Calculated properties

r²SCAN run on YNiSi2 (R-3m) finished: interband ε_2 at 0.5 eV = 11, interband ε_2 at 0.75 eV = 15, interband ε_2 at 1 eV = 13, interband ε_2 at 1.25 eV = 13, interband ε_2 at 1.5 eV = 14, interband ε_2 at 2 eV = 16
r²SCAN run on Ni3Zn (Cmmm) finished: interband ε_2 at 3 eV = 9.7, interband ε_2 at 5 eV = 8.1